DFT results

- orthorhombic Sr2CuF6 in Cmce, No. 64, neutral Sr-site vacancy (VSr), 36-atom simulation cell: r2SCAN (remark: doubtful) net magnetic moment of the simulation cell (spin only) 2 μB
- monoclinic Ba6AuP2 in C2/m, No. 12: r2SCAN+rVV10 E_exfol 35.1 meV/Å^2, energy cost per atom of exfoliating a layer 222 meV per atom, single-layer electronic density of states at the Fermi energy 0.64 per eV per atom, monolayer work function 2.81 eV, net magnetisation M of the isolated layer 0.63 μB per formula unit
- La2SnTe in C2/c: r2SCAN+rVV10 theoretical density 6.24 g/cc, ΔE vs. competing phases 11 meV per atom, cohesive energy per atom 5.04 eV per atom, DOS(E_F) 0.17 per eV per atom
- Zr5C2N3 in I4/mmm: r2SCAN lattice constant a 3.279 Å, lattice parameter c 23.21 Å, theoretical density 6.951 g/cc, mean distance to the closest neighbouring atom 2.286 Å, minimum distance between any two atoms 2.265 Å
- orthorhombic SrLaAuSe3 in Pnma, No. 62: r2SCAN+rVV10 5d-projected electron count per La site in the occupied bands 1.9, 4f-projected electron count per La site in the occupied bands 0.2, occupied La 4f band center relative to the valence band maximum -1.27 eV, 5d-projected electron count per Au site in the occupied bands 9.6, occupied Au 5d band center relative to the valence band maximum -3.70 eV, 4p-projected electron count per Se site in the occupied bands 4.9
- rhombohedral Na4Cr3NpS8 in R-3m, No. 166: r2SCAN energy above hull (E_hull) 55 meV per atom, cohesive energy per atom 4.05 eV per atom, theoretical density 3.97 g/cc, formation energy E_f calculated with spin–orbit coupling (SOC) -1.364 eV per atom
- zircon-type hafnium silicate, interstitial H atom paired with a F dopant on an O site (H_i–F_O): HSE06 (remark: the host may rearrange around F_O–H_i(-2); the host may rearrange around F_O(-1)) pair binding energy for F_O^- + H_i^- → (F_O–H_i)^2- (positive means attraction) -0.36 eV
- trigonal AgZnAl in P3m1, No. 156: r2SCAN unscreened intraband plasma energy 6.58 eV, unscreened plasma energy (minimum over polarisation directions) 6.03 eV, energy of the lowest plasmon mode 11.50 eV, Q_LSP (−ε′/ε″) at 633 nm 1.0, solar absorptivity of the opaque material 19 %, daylight transmittance of a 10 nm film 13 %
- SrMoFe in Imma: r2SCAN largest local moment 3.02 μB, μ_0M 0.00 T, absolute spin polarisation at the Fermi level 0.00 %, energy change from FM to the most stable non-FM ordering -112 meV per magnetic atom
- trigonal SrGe4O9 in P321, No. 150, O(1s) photoemission peak, reference: IrO2, in space group 136: r2SCAN BE relative to the VBM 528.62 eV, XPS binding energy shift -1.38 eV, initial-state component of the XPS chemical shift -3.51 eV, screening contribution to ΔE_B 2.13 eV
- L12 Pd3Sn in Pm-3m: LAK formation energy from the elements -0.39 eV per atom
- rhombohedral ZnPb3Te4 in R3m, No. 160: LDA V/N 37.8 Å³/atom